At the hybrid DFT (HSE06) level, U2KTe6 in Immm shows a net spin moment of 0.44 μB/atom.

At the DFT (r2SCAN) level, AlMnPd2 in P4/mmm shows an average QTAIM charge of Pd of -1.26 e, an average QTAIM charge of Mn of 0.85 e and an average QTAIM charge of Al of 1.67 e.

At the DFT-PBEsol level, Lu4Sr3O9 in R3 shows a bulk modulus B_0 of 126 GPa.

At the r2SCAN+rVV10 level, P63/mmc Sr(10-10) on F-43m InP(110), fit 4 shows a shortest nearest-neighbor distance across the interface of 2.89 angstrom and an interface dipole Δ of -1.66 eV.

At the hybrid DFT (HSE06) level, Tc2PbBaO8 in C2/m shows a calculated band gap E_g of 0.97 eV.

According to r2SCAN+rVV10, Cd2TeS in I-42d (at 300 K) has a 100 × F_cubic/F_harmonic at classical thermal displacements of 24, a 100 × τ_4ph⁻¹/τ_total⁻¹ for heat-carrying modes of 26 and a percent of lattice heat conduction due to interband phonon tunneling of 3.

According to DFT-PBEsol, Al2Pt3Sr in P6/mmm has a minimum optical phonon frequency ω_min at the Γ point (imaginary modes negative) of 46.42 cm^-1.

At the DFT (r2SCAN) level, SnZnBa in P6_3/mmc shows a real part of the dielectric function at 633 nm of -1.5 and an imaginary relative permittivity (2nk) at 633 nm of 12.

At the DFT (r2SCAN) level, Ga4IrRu2 in I4/mmm shows an E_form of -0.40 eV/atom.

According to DFT (r2SCAN), Rb3Na2CeF9 in P-3m1 has a convex hull distance ΔE_hull of 57 meV per atom, a cohesive energy of the solid of 4.39 eV/atom and a ρ_calc of 3.80 g/cm^3.

According to DFT (r2SCAN), Sn-doped Cu at 550 K has a free energy of solute segregation to grain boundaries of -0.613 eV, an E_seg at the most stable site of -1.01 eV and a solute relaxation volume of 10.6 Å3.

At the DFT (r2SCAN) level, GaPSe4 in I-4 shows an E_form of -0.37 eV/atom.